crystal & symmetry & system & theory & remark & result \\
\hline
Li6NbAsO8 & P2 & +1% uniaxial strain along [010] & vdW-DF-C09 & - & strain energy per atom 0.416 meV/atom; tension-positive uniaxial stress 1.447 GPa \\
NbWV2O8 & P2/m & +1.5% uniaxial strain along [100], other dimensions held & MACE-MPA-0 (machine-learned potential) & doubtful: it relaxed to a cell whose proportions differ from the given one's by over 8% & strain energy per atom 1.678 meV/atom; tension-positive uniaxial stress 3.057 GPa \\
ordered ZnS0.5Se0.5 & P3m1 & (0001) in-plane biaxial strain of -1.5% & MACE-MPA-0 (machine-learned potential) & - & strain energy per atom 4.181 meV/atom; ⟨σ∥⟩ (tension positive) -2.078 GPa \\
GaAl2P2As & P3m1 & +1% biaxial strain in the (0001) plane & GFN1-xTB (tight binding) & - & strain energy per atom 1.767 meV/atom; ⟨σ∥⟩ (tension positive) 1.294 GPa \\
ZnO & F-43m & +0.75% biaxial strain in the (001) plane & DFT-PBE & - & strain energy per atom 0.194 meV/atom; ⟨σ∥⟩ (tension positive) 0.338 GPa \\
InAl2P2As & I-4m2 & +3% biaxial strain in (001), no Poisson relaxation & PBEsol+D3 & - & strain energy per atom 20.31 meV/atom; ⟨σ∥⟩ (tension positive) 4.458 GPa \\
rhombohedral elemental antimony & R-3m & (10-10) in-plane biaxial strain of +2% & DFT-PBEsol & - & strain energy per atom 5.116 meV/atom; ⟨σ∥⟩ (tension positive) 1.332 GPa \\
alpha-GeTe & R3m & -2% biaxial strain in the (0001) plane & DFT-r2SCAN & - & strain energy per atom 6.692 meV/atom; ⟨σ∥⟩ (tension positive) -1.909 GPa \\
Ge5Sn3 & P3m1 & -2.4% uniaxial strain along [0001] & GFN1-xTB (tight binding) & - & strain energy per atom 4.566 meV/atom; tension-positive uniaxial stress -2.268 GPa \\
MgGeO3 & Cm & +3% shear strain between [010] and [100] & DFT-PBE & - & strain energy per atom 2.163 meV/atom; shearing stress 2.040 GPa \\
rutile germanium oxide & - & (001) in-plane biaxial strain of -3.6% & DFT-PBE & - & strain energy per atom 26.08 meV/atom; ⟨σ∥⟩ (tension positive) -12.46 GPa \\
cubic K3Bi & Fm-3m & -1% uniaxial strain along [110] & DFT-PBEsol & - & strain energy per atom 0.205 meV/atom; tension-positive uniaxial stress -0.158 GPa \\
α-elemental tin & Fd-3m & -3% biaxial strain in (001), no Poisson relaxation & GFN1-xTB (tight binding) & - & strain energy per atom 25.55 meV/atom; ⟨σ∥⟩ (tension positive) -4.226 GPa \\
macedonite (lead titanium oxide) & - & (001) in-plane biaxial strain of +0.8% & PW91+SOC & doubtful: it relaxed to a cell whose proportions differ from the given one's by over 8% & strain energy per atom 0.888 meV/atom; ⟨σ∥⟩ (tension positive) 1.187 GPa \\
In6GaAs7 & R3m & +0.5% biaxial strain in the (0001) plane & DFT (LDA) & - & strain energy per atom 0.531 meV/atom; ⟨σ∥⟩ (tension positive) 0.621 GPa \\
3C-carborundum & - & uniaxial [111] strain of +4.5%, laterally clamped & DFT-PBEsol & - & strain energy per atom 32.79 meV/atom; tension-positive uniaxial stress 22.00 GPa \\